Computed values

Within PBE, unrelaxed, MoF3 (No. 167) is found to have a maximal altermagnetic spin-splitting energy at the GGA-PBE level of 0.04 eV and a maximum site-resolved magnetic moment calculated with PBE of 1.63 μ_B.